MoP8Ru (P-31c, No. 163) (treated as non-magnetic) was studied in r2SCAN, where its volumetric mass density equals 4.91 g/cc, its cohesive energy equals 4.28 eV atom⁻¹ and its D(E_F) equals 0.134 per eV per atom.
Within r2SCAN+rVV10, hexagonal Cr2AlC(0001) on top of tetragonal Ta2B(001) is found to have a work of separation W_sep of 5.69 J m-2, a d_min (film–substrate) of 1.90 angstrom and a work function difference (Cr2AlC minus Ta2B) of -0.472 eV.